At the r2SCAN+U level, monoclinic TiVO4 [C2/m] shows a r.m.s. amplitude of vibration of oxygen parallel to the a axis at 298 K of 0.082 Å, a r.m.s. amplitude of vibration of oxygen parallel to the b axis at 298 K of 0.088 Å and an rms thermal displacement of O atoms parallel to c at 298 K of 0.080 Å.
At the r2SCAN+U and HSE06 level, Mn(BF4)2 [Pnma] shows a strongest IR peak position of 1035 cm⁻¹, an infrared intensity IIR of the strongest IR-active phonon of 784 km/mol, an infrared intensity sum of 5097 km/mol and a highest polar LO phonon frequency of 1245 cm⁻¹.
At the r²SCAN level, monoclinic Hf3TiPt4 [Pm] shows a distance between the nearest hafnium and platinum atoms of 2.69 Å and a distance between the nearest titanium and platinum atoms of 2.69 Å.
According to r2SCAN+rVV10, orthorhombic CrSbTe3 [Pnma] has a net magnetization of 0.00 μB per atom.
According to r2SCAN+rVV10, a (0001)-oriented hexagonal Sc2CrCo3 surface [P6_3/mmc] has an E_vac − EF of 3.33 eV.
According to r²SCAN, trigonal CoRh2 [P-3m1] has a position of the reflectivity dip of 420 nm and a R_min at the reflectivity dip of 70 %.
At the r2SCAN + SOC level, hole carriers in orthorhombic RbLiBr2 [Cmcm] shows a thermopower S with 1e+18 carriers/cm³ at 600 K of 737 μV K⁻¹, a thermopower S with 1e+19 carriers/cm³ at 600 K of 539 μV K⁻¹, a thermopower S with 1e+20 carriers/cm³ at 600 K of 341 μV K⁻¹ and a thermopower S with 1e+21 carriers/cm³ at 600 K of 143 μV K⁻¹.
At the BEEF-vdW level, monoclinic La3Fe2Ge4 [C2/m] shows a net magnetization of 0.13 μB per atom.
At the r2SCAN with HSE06 band edges level, Al on Ti's site in NaCuTiS3 [Pnma] (in the growth that favours it most) (remark: further charges may be stable) shows a defect formation energy at the valence band maximum (q = 0) of 0.64 eV and a defect formation energy at the valence band maximum (q = -1) of 1.15 eV.
At the r²SCAN level, hexagonal Y3InAs2Te2 [P6_3/mmc] shows a shear modulus G of 34 GPa and an E of 83 GPa.
According to r2SCAN+rVV10, trigonal SnCF8 [P31m] has a crystal density of 2.95 g/cm³, an energy relative to competing phases of 55 meV/atom and a cohesive energy per atom of 4.13 eV per atom.
At the r²SCAN level, orthorhombic LuCuO3 [Pnma] shows a r.m.s. amplitude of vibration of lutetium parallel to the a axis at 298 K of 0.065 Å, a r.m.s. amplitude of vibration of lutetium parallel to the b axis at 298 K of 0.064 Å, an rms thermal displacement of Lu atoms parallel to c at 298 K of 0.069 Å, a r.m.s. amplitude of vibration of copper parallel to the a axis at 298 K of 0.075 Å, a r.m.s. amplitude of vibration of copper parallel to the b axis at 298 K of 0.059 Å and an rms thermal displacement of Cu atoms parallel to c at 298 K of 0.062 Å.
According to r2SCAN+U, Ba3NiNb2O9 [P-3m1] (at 600 K) has a cubic-to-harmonic force ratio in percent at classical thermal displacements of 20, a percent 4-phonon contribution to τ⁻¹ of heat-carrying phonons of 11 and a wave-like tunneling share of κL in percent of 23.
At the GGA-PBEsol level, a zirconium-for-titanium substitution in tetragonal TiWRu3Co3 [P-4m2] (on 1 of 4 sublattice sites) shows an average DOS within approximately ±0.4 eV of the Fermi level of 1.105 states/eV per atom.
At the r²SCAN level, tetragonal BaAlSiF [P4/nmm] shows a V/N of 21.8 A^3/atom.
At the r2SCAN+rVV10 level, NaPb2LaBr8 [P2/m] shows a calculated minimum direct band gap of 3.56 eV and a calculated E_gap with SO coupling of 2.87 eV.
At the r2SCAN+rVV10 level, BaMn2P2 [I4/mmm] shows a formation energy per atom of -1.06 eV per atom.
At the r²SCAN level, tetragonal CaTaIr2Al [I-4m2] shows a phonon energy at 50% accumulation of the 77 K electrical resistivity of 8.8 meV.
According to r2SCAN+rVV10, TlTaPS5 [C2/m] has an electric field gradient Vzz at Tl of -9.77 ×10²¹ V/m², a quadrupole asymmetry parameter for thallium of 0.07, an electric field gradient Vzz at Ta of 26.2 ×10²¹ V/m², a quadrupole asymmetry parameter for tantalum of 0.28, a magnitude of e²qQ/h at the Ta site of 2007 MHz and a position of the highest-frequency peak in the tantalum NQR spectrum of 426 MHz.
According to HSE06+D3, TaW2ReS8 [Cmcm] has a formation energy per atom of -0.97 eV per atom.
According to r2SCAN+rVV10, tetragonal EuSnP [P4/nmm] has an avg. Bader charge (Eu) of 1.45 e, an avg. Bader charge (Sn) of 0.03 e and an avg. Bader charge (P) of -1.48 e.
According to r²SCAN, InAs3 [R-3m] has a DOS(EF) of 0.20 per eV per atom.
At the r²SCAN level, orthorhombic ZrMn2Al10 [Cmcm] shows a DOS(EF) of 0.48 per eV per atom.
According to DD-RSH-CAM, a hydrogen-for-oxygen substitution in HZO [P2_1] (site 2a: 0.43 0.14 0.37) (remark: further charges may be stable) has an emission FWHM at room temperature for hole capture in charge state 0 of 0.66 eV.